DFT results

Compound; Method; Remark; Result
PtSi(011) (Pnma)/InN(10-10) (P6_3mc) junction; r2SCAN+rVV10; this method failed a lab check: work of separation; work of separation W_sep 2.96 J/m^2
P-3m1 PtSe2(0001) on Cmcm InPO4(010); r2SCAN+rVV10; this method failed a lab check: work of separation; work of separation W_sep 0.30 J/m^2
Bi2Te3(0001) (R-3m)/Ag4SiO4(101) (P4_2/n) junction; r2SCAN+rVV10; -; "work of separation W_sep 0.726 J/m^2; minimum interfacial distance 2.71 angstrom; interface dipole -0.481 eV"
LiZn(111) (Fd-3m)/ZnS(110) (F-43m) junction; r2SCAN+rVV10; this method failed a lab check: work of separation; work of separation W_sep 0.946 J/m^2
HfTe3(001) (P2_1/m)/SrN6(011) (Fddd) junction; r2SCAN+rVV10; this method failed a lab check: work of separation; work of separation W_sep 0.26 J/m^2
C(0001) (P6_3/mmc)/Sr3V2O8(0001) (R-3m) junction; r2SCAN+rVV10; this method failed a lab check: work of separation; work of separation W_sep 0.376 J/m^2
PbS(100) (Fm-3m)/KCl(100) (Fm-3m) junction; r2SCAN+rVV10; -; "work of separation W_sep 0.439 J/m^2; minimum interfacial distance 3.18 angstrom; interface dipole 0.810 eV"
BeF2(10-10) (P3_121)/InSe(0001) (P6_3/mmc) junction; r2SCAN+rVV10; -; "work of separation W_sep 0.20 J/m^2; minimum interfacial distance 2.92 angstrom; interface dipole 0.61 eV"